Calculated properties

C1 Ti3 (space group P63/mmc) by r2SCAN -> unit cell volume (Z = 2) 114.1 Å³
Mg1 Po1 (space group F-43m) by SCAN+rVV10 -> unit cell volume 288.8 Å³, number of atoms in the cell 8
wurtzite InSb (space group P63mc) by PBE -> cell volume V 146.0 Å³, number of formula units Z 2
Al1 Be2 Cu1 Fe2 (space group P4/mmm) by r2SCAN -> cell volume V 64.08 Å³, number of atoms in the cell 6
YSn2 (space group Cmmm) by r2SCAN -> cell volume V (Z = 4) 316.4 Å³
In1 Pd4 Sc2 Y1 (space group R-3m) by r2SCAN -> volume of the unit cell (hexagonal axes) 445.5 Å³, number of atoms in the cell 24
Cd1 Se1 Te1 Zn1 (space group I212121) by PBE -> cell volume V 469.5 Å³, number of formula units Z 4
Cd3 Mg1 S2 Se2 (space group Fmm2) by LDA -> unit cell volume (32 atoms) 814.8 Å³